Zr2InC MAX phase, negative charge carriers (e⁻) by r²SCAN + spin-orbit coupling (remark: The undoped crystal's own electrons and holes change the coefficient by 10 μV/K or more up to 10²¹ per cm³ at 300 K, up to 10²¹ at 600 K and up to 10²¹ at 900 K, and the second set's often at heavier doping and lower temperature too. Those values, of which some even have their sign reversed, hang on the overlap, and on giving electrons and holes the same relaxation time. r2SCAN can close a real gap. HSE06 gives these bands no gap) -> Seebeck coefficient at 600 K (doping 1e+18 per cm³) 8 μV/K, Seebeck coefficient at 600 K (doping 1e+19 per cm³) 8 μV/K, Seebeck coefficient at 600 K (doping 1e+20 per cm³) 8 μV/K, Seebeck coefficient at 600 K (doping 1e+21 per cm³) 6 μV/K
cubic TaC, single iridium impurity atom by DFT (r2SCAN) (remark: it replaces Ta; with a chemical potential of -1.38 eV for the replaced atom) -> heat of solution from its element 3.21 eV
AgAsTeO6 (P-31c), Sr(Ag), in equilibrium with the competing phases the host would decompose into by r²SCAN with HSE06 band edges (remark: further charges may be stable) -> formation energy with Fermi level at valence band top (charge +1) -0.82 eV, formation energy with Fermi level at valence band top (charge 0) 1.23 eV
2H-CuAlO2 (P6_3/mmc) by BSE on r²SCAN -> linear dichroism of the O K edge 2.53 Mb, depth of the O K edge's first peak under the conduction band by the Bethe-Salpeter equation 0.7 eV